Calculated properties

CsRb2InCl4 (space group P2/m); r²SCAN; conduction-band effective mass 0.72 m0
Ti7WN8 (space group Fm-3m); r²SCAN; Ti 3d projected DOS at the Fermi level (states/eV per Ti atom) 0.67; W 5d projected DOS at the Fermi level (states/eV per W atom) 0.82; N 2p projected DOS at the Fermi level (states/eV per N atom) 0.11
CsTc(SO4)2 (space group P-3); r²SCAN; E_VBM − E_VBM(opposite spin) 0.76 eV; energy of the other spin channel's band edge above the conduction band minimum 1.31 eV
Hf3Zr (space group P-6m2); PET-OMat-S (machine-learned potential); lowest optical phonon frequency at Γ (imaginary shown as negative) 54.63 cm^-1